| formula | symmetry | system | method | electronic band gap from the PBE functional revised for solids (PBEsol) [eV] |
|---|---|---|---|---|
| AlHf7N8 | #156 | compare: mixture | PBEsol | 0.00 |